{"compound": "copper(II) stannate", "space_group": "R-3, No. 148", "method": "MACE-MPA-0 (machine-learned potential)", "remark": "not the ground state", "unit-cell volume (hexagonal axes) [Å³]": 351.3, "number of formula units Z": 6}